Within r2SCAN+U, CuS2O7 (P-1) is found to have a convex hull distance ΔE_hull of 0.0 meV atom⁻¹ and a theoretical density of 2.92 g/cm³. Within r2SCAN+rVV10, Cs2CaZnAs2 (Ibam) is found to have a convex hull distance ΔE_hull of 31 meV atom⁻¹, a cohesive energy of 2.73 eV/atom and a theoretical density of 4.56 g/cm³. Within r2SCAN+rVV10, C9H14ClNO4S2 (P-1) is found to have a convex hull distance ΔE_hull of 210 meV atom⁻¹, a cohesive energy of 4.42 eV/atom and a theoretical density of 1.68 g/cm³. Within r2SCAN+rVV10, Tl2CuHgI6 (C2/m) is found to have a convex hull distance ΔE_hull of 57 meV atom⁻¹, a cohesive energy of 2.23 eV/atom, a theoretical density of 6.32 g/cm³ and a ΔEf with SOC of -0.356 eV/atom. Within r2SCAN+U, Yb2Be2NiSi2O10 (P21/c) is found to have a convex hull distance ΔE_hull of 0.0 meV atom⁻¹, a theoretical density of 6.23 g/cm³ and a ΔEf with SOC of -3.080 eV/atom. Within r2SCAN+rVV10, Mg3Si4O10(OH)2 (P-1) is found to have a convex hull distance ΔE_hull of 0.0 meV atom⁻¹, a cohesive energy of 5.87 eV/atom and a theoretical density of 2.84 g/cm³. As measured, Mg3Si4O10(OH)2 (P-1) has a density of 2.77 g/cm³ (talc, specific gravity of pigment). Within r2SCAN meta-GGA, LaMgAl11O19 (P63mc) is found to have a convex hull distance ΔE_hull of 0.0 meV atom⁻¹, a cohesive energy of 6.45 eV/atom and a theoretical density of 4.25 g/cm³. When LaMgAl11O19 (hexagonal, P63/mmc) is measured, the density is 4.18 g/cm³ (single crystal). Within r2SCAN+rVV10, C14H12CuN6O2S2 (P-1) is found to have a convex hull distance ΔE_hull of 207 meV atom⁻¹, a cohesive energy of 5.00 eV/atom and a theoretical density of 1.71 g/cm³. Within r2SCAN+rVV10, Sr3SnS4 (Pmm2) is found to have a convex hull distance ΔE_hull of 28 meV atom⁻¹, a cohesive energy of 4.67 eV/atom, a theoretical density of 3.96 g/cm³ and a ΔEf with SOC of -1.970 eV/atom. YAgCdCl6 (P-31c) was studied in r2SCAN+rVV10, where its convex hull distance ΔE_hull equals 22 meV atom⁻¹, its cohesive energy equals 3.66 eV/atom and its theoretical density equals 3.79 g/cm³. Ba3SrOs2O9 (P-3m1) was studied in r2SCAN meta-GGA, where its convex hull distance ΔE_hull equals 0.0 meV atom⁻¹, its cohesive energy equals 5.65 eV/atom, its theoretical density equals 7.68 g/cm³ and its ΔEf with SOC equals -2.338 eV/atom. Li3MnSiO4(CO3) (P21/m) was studied in r2SCAN+U, where its convex hull distance ΔE_hull equals 42 meV atom⁻¹ and its theoretical density equals 2.91 g/cm³. Cs3Ca2CdBr9 (P-3m1) was studied in r2SCAN+rVV10, where its convex hull distance ΔE_hull equals 9 meV atom⁻¹, its cohesive energy equals 3.42 eV/atom and its theoretical density equals 4.13 g/cm³. MnScInTe3 (Cmcm) was studied in r2SCAN+rVV10, where its convex hull distance ΔE_hull equals 37 meV atom⁻¹, its cohesive energy equals 3.80 eV/atom, its theoretical density equals 5.69 g/cm³ and its ΔEf with SOC equals -0.820 eV/atom. Within r2SCAN+U, LiAgMnCl4 (Imma) is found to have a convex hull distance ΔE_hull of 10 meV atom⁻¹ and a theoretical density of 3.30 g/cm³. Within r2SCAN+U, α-NaCuPO4 is found to have a convex hull distance ΔE_hull of 7 meV atom⁻¹ and a theoretical density of 3.62 g/cm³. Within r2SCAN meta-GGA, K3YIr2O9 (P63/mmc) is found to have a convex hull distance ΔE_hull of 0.0 meV atom⁻¹, a cohesive energy of 4.80 eV/atom, a theoretical density of 5.54 g/cm³ and a ΔEf with SOC of -1.714 eV/atom. YFeGe2O7 (C2/m) was studied in r2SCAN+U, where its convex hull distance ΔE_hull equals 24 meV atom⁻¹ and its theoretical density equals 4.90 g/cm³. Within r2SCAN+rVV10, C20H20Cu5N6O14 (P-1) is found to have a convex hull distance ΔE_hull of 230 meV atom⁻¹, a cohesive energy of 4.90 eV/atom and a theoretical density of 2.38 g/cm³. Within r2SCAN+U+rVV10, CsBiFeCl6 (C2) is found to have a convex hull distance ΔE_hull of 46 meV atom⁻¹, a theoretical density of 3.34 g/cm³ and a ΔEf with SOC of -1.382 eV/atom. Rb3PaNp3S8 (R-3m) was studied in r2SCAN+rVV10, where its convex hull distance ΔE_hull equals 12 meV atom⁻¹, its cohesive energy equals 5.17 eV/atom, its theoretical density equals 5.32 g/cm³ and its ΔEf with SOC equals -1.855 eV/atom. Within r2SCAN+U, FrV(PO4)2 (C2/m) is found to have a convex hull distance ΔE_hull of 21 meV atom⁻¹, a theoretical density of 4.05 g/cm³ and a ΔEf with SOC of -2.420 eV/atom. Within r2SCAN meta-GGA, Bi2CuSbS5 (Cmc21) is found to have a convex hull distance ΔE_hull of 64 meV atom⁻¹, a cohesive energy of 3.18 eV/atom, a theoretical density of 5.98 g/cm³ and a ΔEf with SOC of -0.255 eV/atom. Within r2SCAN+rVV10, K2NaScCl6 (P21/c) is found to have a convex hull distance ΔE_hull of 0.0 meV atom⁻¹, a cohesive energy of 3.91 eV/atom and a theoretical density of 2.31 g/cm³. UAt4 (C2/m) was studied in r2SCAN+rVV10, where its convex hull distance ΔE_hull equals 0.0 meV atom⁻¹, its theoretical density equals 7.69 g/cm³ and its ΔEf with SOC equals -0.673 eV/atom. Rb3NdTb2S6 (C2/m) was studied in r2SCAN+rVV10 (remark: 4f levels left out), where its convex hull distance ΔE_hull equals 3 meV atom⁻¹ and its theoretical density equals 4.54 g/cm³. Within r2SCAN meta-GGA, SrCaH2Cl2 (P4mm) is found to have a convex hull distance ΔE_hull of 13 meV atom⁻¹, a cohesive energy of 3.63 eV/atom and a theoretical density of 3.07 g/cm³. Na3BiO4 (P2/c) was studied in r2SCAN meta-GGA, where its convex hull distance ΔE_hull equals 0.0 meV atom⁻¹, its cohesive energy equals 3.64 eV/atom, its theoretical density equals 5.48 g/cm³ and its ΔEf with SOC equals -1.471 eV/atom. As measured, it has a formation enthalpy of -291 kcal/mol (298 K). TlPbYF6 (P42nm) was studied in r2SCAN meta-GGA, where its convex hull distance ΔE_hull equals 112 meV atom⁻¹, its cohesive energy equals 4.76 eV/atom, its theoretical density equals 5.60 g/cm³ and its ΔEf with SOC equals -3.108 eV/atom. Within r2SCAN meta-GGA, double perovskite Sr2CuIrO6 is found to have a convex hull distance ΔE_hull of 0.0 meV atom⁻¹, a theoretical density of 7.14 g/cm³ and a ΔEf with SOC of -1.824 eV/atom. Within r2SCAN+rVV10, Rb3As2Cl9 (P-3m1) is found to have a convex hull distance ΔE_hull of 0.0 meV atom⁻¹, a cohesive energy of 3.01 eV/atom and a theoretical density of 3.11 g/cm³. KCe(CO3)2 (C2/c) was studied in r2SCAN+U, where its convex hull distance ΔE_hull equals 0.0 meV atom⁻¹ and its theoretical density equals 3.51 g/cm³.